First-principles data

Within r²SCAN, BaBS3 (P1) is found to have a lattice contribution to the thermal conductivity at room temperature, maximized over direction (Boltzmann equation, r2SCAN functional) of 0.72 W m-1 K-1.
Within r²SCAN+rVV10, Ga₂I₃Na (I4/mmm, No. 139) is found to have an effective mass of electrons of 0.35 m₀.
Br₃CsCu (C222₁, No. 20) was studied in r²SCAN+rVV10, where its K/G equals 1.53, its speed of sound (longitudinal) equals 2.63 km/s, its sound velocity vT (shear mode) equals 1.55 km/s, its mean acoustic wave velocity equals 1.72 km/s, its Debye temperature equals 165 K and its minimum lattice thermal conductivity κ_min equals 0.33 W m-1 K-1.
Within MGGAC, the (110) surface plane of Cs₂H₆IrK (Fm-3m, No. 225) (9.3 Å thick layer) is found to have an E_vac − E_CBM of 0.92 eV.